{"formula": "L12 VRh3 (111)/cubic Pd13Te3 (111) interface", "xc": "r²SCAN+rVV10", "W_sep [J m-2]": 3.34, "minimum atom–atom distance between film and substrate [Å]": 2.56, "ΔΦ (VRh3 relative to Pd13Te3) [eV]": 0.61}
{"formula": "Ti3Ir5", "sg": "Cmmm", "xc": "r²SCAN", "mean atomic volume [Å3/atom]": 14.6}
{"formula": "V2CoPtH", "sg": "P4/mmm", "xc": "r²SCAN", "shortest Co–H bond length [Å]": 1.88, "shortest V–H bond length [Å]": 1.89, "shortest V–Pt bond length [Å]": 2.67}
{"formula": "PbZn3S3Te", "sg": "R3m", "xc": "MACE-MPA-0 (machine-learned potential)", "remark": "without LO-TO splitting", "maximum zone-center phonon frequency (no LO-TO splitting) [1/cm]": 279}